Computed values

TaCoCuAl in Pmm2, No. 25 by PET-OMat-S (machine-learned potential) → unit cell volume (Z = 1) 55.29 Å³
MgNb2O4 in Pnnm by r2SCAN meta-GGA → unit cell volume (14 atoms) 156.1 Å³
TiCoAl2 in Fm-3m, No. 225 by MACE-MPA-0 (machine-learned potential) → unit cell volume 219.7 Å³, number of formula units Z 4
HgZnNCl in P3m1, No. 156 by PET-OMat-S+D3(BJ) (machine-learned potential) → unit cell volume (4 atoms) 84.02 Å³, volume per atom 21.00 Å³
Na2CaMgAs2 in P-4m2 by r2SCAN meta-GGA → unit cell volume 156.5 Å³, number of atoms in the cell 6, volume per atom 26.08 Å³
LaNiSi in I41md by r2SCAN meta-GGA → unit cell volume (12 atoms) 245.2 Å³
In3GaBi4 in P-4m2 by DFT (PBEsol) → unit cell volume (8 atoms) 290.8 Å³
rock-salt GaN by r2SCAN meta-GGA → unit cell volume 75.41 Å³, number of atoms in the cell 8
RuCo in R-3m, No. 166 by PET-OMat-S (machine-learned potential) (remark: not the ground state) → unit cell volume (hexagonal axes) 74.51 Å³, number of atoms in the cell 6
Ga4PAsBiSb in Pm, No. 6 by DFT (PBEsol) → unit cell volume 203.8 Å³, number of atoms in the cell 8, volume per atom 25.47 Å³
NiCuAl3 in P3m1, No. 156 by DFT (PBEsol) → unit cell volume 69.81 Å³, number of atoms in the cell 5
CaPdAs in Amm2, No. 38 by r2SCAN meta-GGA → unit cell volume (Z = 2) 128.2 Å³, volume per atom 21.37 Å³
Nb3V3Ir2 in R32, No. 155 by HSE06 hybrid DFT → unit cell volume (hexagonal axes, 24 atoms) 363.0 Å³
BaPtSnSi2 in I4mm by optB86b-vdW → unit cell volume 221.8 Å³, number of atoms in the cell 10
TiC3O8 in Cmmm, No. 65 by DFT (PBEsol) → unit cell volume 209.9 Å³, number of formula units Z 2
Y3MgN in Pm-3m, No. 221 by r2SCAN meta-GGA → unit cell volume (5 atoms) 116.2 Å³, volume per atom 23.25 Å³
CdBeTe2 in Pna21 by r²SCAN+rVV10 → unit cell volume 444.3 Å³, number of formula units Z 4, volume per atom 27.77 Å³
LaNiHgSi in Cmmm, No. 65 by r2SCAN meta-GGA → unit cell volume 328.9 Å³, number of atoms in the cell 16, volume per atom 20.56 Å³
Ti2Pt2SiGe in P-4m2, No. 115 by DFT (PBE) → unit cell volume 105.2 Å³, number of formula units Z 1
L12 CoNi3 by DFT (PBEsol) → unit cell volume 41.51 Å³, number of atoms in the cell 4
VPdCu in P4/nmm, No. 129 by r2SCAN meta-GGA → unit cell volume (6 atoms) 79.74 Å³
Rb2HfClBr5 in I4mm by r²SCAN+D3(BJ) → unit cell volume (18 atoms) 584.5 Å³, volume per atom 32.47 Å³
α-MgCl2 by PET-MAD-S 1.6+D3(BJ) (machine-learned potential) → unit cell volume (hexagonal axes, 9 atoms) 199.2 Å³, volume per atom 22.13 Å³
OsAl2 in I4/mmm by r²SCAN+rVV10 → unit cell volume (6 atoms) 82.38 Å³, volume per atom 13.73 Å³
Mg4HgS2Te3 in Cm, No. 8 by DFT (PBEsol) → unit cell volume 579.0 Å³, number of formula units Z 2
LiNbO3-type MgSiO3 by rigid-ion Morse (force field) → unit cell volume (hexagonal axes) 266.9 Å³, number of formula units Z 6
GdLuCo2Si2 in Imma, No. 74 by r2SCAN meta-GGA → unit cell volume 405.5 Å³, number of atoms in the cell 24, volume per atom 16.90 Å³
YAlO3 in Imma, No. 74 by SevenNet-0 (machine-learned potential) → unit cell volume (Z = 4) 208.8 Å³, volume per atom 10.44 Å³
Ti2NiAu in P4mm, No. 99 by HSEsol → unit cell volume (4 atoms) 58.41 Å³
Mg2ScZn in F-43m, No. 216 by r2SCAN meta-GGA → unit cell volume (16 atoms) 313.3 Å³
AgCoPO4 in Pnma, No. 62 by r²SCAN+U+rVV10 → unit cell volume (28 atoms) 326.5 Å³, volume per atom 11.66 Å³
Ti5ON4 in I4/m, No. 87 by DFT (PBEsol) → unit cell volume (20 atoms) 187.0 Å³, volume per atom 9.350 Å³